DFT results

DFT-r2SCAN predicts that rhombohedral K3MoO3F3 in R3, rhombohedral has a volume of the unit cell (hexagonal axes) of 510.9 Å³ and a number of formula units Z of 3.
PET-OMAD-S+D3(BJ) (machine-learned potential) gives tetragonal InPS4 in I-4, tetragonal a unit cell volume of 265.3 Å³, a number of atoms in the cell of 12 and a volume per atom of 22.11 Å³.
TPSS gives L10 PtCd a cell volume (2 atoms) of 34.22 Å³.
vdW-DF3-opt1 gives monoclinic Mg3CdS3Se in Cm, monoclinic a conventional cell volume of 382.6 Å³ and a number of formula units Z of 2.
DFT-PBEsol gives monoclinic Cs2SrZn2SeS3 in Cm, monoclinic a unit cell volume of 500.6 Å³ and a number of formula units Z of 2.
DFT-PBEsol predicts that NiAs-type AlP in P63/mmc has a volume of the conventional unit cell (Z = 2) of 63.56 Å³.
WC gives 2H-AgGaO2 a volume of the conventional unit cell of 96.98 Å³, a number of formula units Z of 2 and a volume per atom of 12.12 Å³.
DFT-PBE predicts that fcc Fe in Fm-3m, cubic (remark: not the ground state) has a unit cell volume of 42.18 Å³, a number of atoms in the cell of 4 and a volume per atom of 10.55 Å³.
DFT-PBEsol gives rhombohedral NiAu2Sn4 in R-3m, rhombohedral a volume of the conventional unit cell (hexagonal axes, Z = 3) of 453.6 Å³.
r²SCAN+D3(BJ) gives orthorhombic B3N2P in Fmm2, orthorhombic a unit cell volume (Z = 4) of 276.5 Å³ and a volume per atom of 11.52 Å³.
PET-OMat-S (machine-learned potential) predicts that trigonal PtCu2Al3 in P-3m1, trigonal has a unit cell volume of 82.59 Å³ and a number of formula units Z of 1.
DFT-r2SCAN gives orthorhombic YCoAl2 in Cmcm, orthorhombic a conventional cell volume (Z = 4) of 282.4 Å³.